According to HSE, tetragonal W3Pd2 (I4/mmm, No. 139) has a volume of the unit cell (10 atoms) of 151.7 Å³. According to GGA-PBEsol, monoclinic ordered ScAl0.25Ga0.75 (Cm, No. 8) has a volume of the unit cell of 306.3 Å³, a number of atoms in the cell of 16 and a volume per atom of 19.15 Å³. According to r²SCAN, tetragonal SrMg2InGe (I4mm, No. 107) has a volume of the unit cell of 254.9 Å³ and a number of atoms in the cell of 10. At the r2SCAN+U level, monoclinic KFeInF6 (C2/c, No. 15) shows a volume of the unit cell of 603.0 Å³ and a number of formula units Z of 4. At the GGA-PBE level, tetragonal AgYS2 (I4_1md, No. 109) shows a volume of the unit cell (16 atoms) of 356.3 Å³. At the r2SCAN+rVV10 level, scheelite-type LiBiF4 shows a volume of the unit cell (Z = 4) of 307.0 Å³. According to r2SCAN+rVV10, monoclinic Tl4(HAsO4)2·H2O (C2, No. 5) has a volume of the unit cell (Z = 2) of 578.0 Å³ and a volume per atom of 15.21 Å³. At the PET-MAD-S 1.6+D3(BJ) (machine-learned potential) level, Na2PdC2 (P-3m1) shows a volume of the unit cell (Z = 1) of 86.81 Å³. At the r²SCAN level, Os3Ir2Be3B (Amm2) shows a volume of the unit cell of 200.2 Å³ and a number of formula units Z of 2. At the GGA-PBE level, tetragonal Sr2IrH5 (I4mm, No. 107) shows a volume of the unit cell of 225.6 Å³ and a number of atoms in the cell of 16. At the HSE level, orthorhombic SrHg2Al2 (Fmmm, No. 69) shows a volume of the unit cell (20 atoms) of 471.7 Å³. According to PET-OMat-S (machine-learned potential), orthorhombic VPd4Au3 (Fmmm, No. 69) has a volume of the unit cell of 512.2 Å³ and a number of formula units Z of 4. At the r²SCAN level, orthorhombic Pt3ZnSb2 (Cmcm, No. 63) shows a volume of the unit cell of 464.8 Å³, a number of formula units Z of 4 and a volume per atom of 19.37 Å³. According to r2SCAN+rVV10, tetragonal Ba4Bi2O (I4mm, No. 107) has a volume of the unit cell of 520.1 Å³ and a number of formula units Z of 2. According to DFT-LDA, triclinic MgCd2Hg2O5 (P1, No. 1) has a volume of the unit cell of 153.5 Å³ and a number of atoms in the cell of 10. At the HSE level, monoclinic Mg2Sn3PbAs4 (Pm, No. 6) shows a volume of the unit cell of 248.1 Å³, a number of atoms in the cell of 10 and a volume per atom of 24.81 Å³. At the MACE-MPA-0 (machine-learned potential) level, BiScO3 (P3m1) shows a volume of the unit cell (Z = 1) of 68.36 Å³ and a volume per atom of 13.67 Å³. According to HSE06+D3, orthorhombic BiSbS3 (Pnma, No. 62) has a volume of the unit cell of 466.6 Å³ and a number of formula units Z of 4. At the GFN1-xTB (tight binding) level, Cu shows a volume of the unit cell (4 atoms) of 55.90 Å³ and a volume per atom of 13.98 Å³. At the RPBE level, orthorhombic PbGeSi (Imma, No. 74) shows a volume of the unit cell (Z = 4) of 359.6 Å³. According to PET-OMat-S+D3(BJ) (machine-learned potential), rhombohedral MoSTe (R3m, No. 160) has a volume of the unit cell (hexagonal axes) of 180.7 Å³ and a number of formula units Z of 3. At the GGA-PBEsol level, tetragonal Sr2Ir2GaGe (P4mm, No. 99) shows a volume of the unit cell of 136.2 Å³ and a number of formula units Z of 1. According to GGA-PBEsol, trigonal Al2Cu (P-3m1, No. 164) has a volume of the unit cell of 42.90 Å³, a number of formula units Z of 1 and a volume per atom of 14.30 Å³. At the MACE-MPA-0 (machine-learned potential) level, orthorhombic Co3Ir (Imm2, No. 44) shows a volume of the unit cell (Z = 2) of 95.76 Å³. At the DFT-LDA level, monoclinic Cd4SSeTe2 (Pm, No. 6) shows a volume of the unit cell of 237.1 Å³ and a number of formula units Z of 1. At the r²SCAN level, triclinic CrVO2(CO3) (P-1, No. 2) shows a volume of the unit cell (16 atoms) of 153.6 Å³. At the r²SCAN level, Ga3Ge2 (P4/mbm) shows a volume of the unit cell of 193.1 Å³, a number of atoms in the cell of 10 and a volume per atom of 19.31 Å³. According to r²SCAN, SrIrRhO6 (P312) has a volume of the unit cell (Z = 1) of 125.2 Å³ and a volume per atom of 13.91 Å³. At the DFT-LDA level, monoclinic GeS (P2_1/m, No. 11) (remark: doubtful: it relaxed to a cell whose proportions differ from the given one's by over 8%) shows a volume of the unit cell (Z = 2) of 74.44 Å³. At the r²SCAN level, trigonal NiPtBi2 (P-3m1, No. 164) shows a volume of the unit cell (4 atoms) of 84.71 Å³. At the DFT-LDA level, rock-salt BaTe (Fm-3m) shows a volume of the unit cell of 324.8 Å³, a number of atoms in the cell of 8 and a volume per atom of 40.60 Å³. At the MACE-MPA-0 (machine-learned potential) level, monoclinic Fe2PtNi6 (C2/m, No. 12) shows a volume of the unit cell of 211.9 Å³ and a number of atoms in the cell of 18.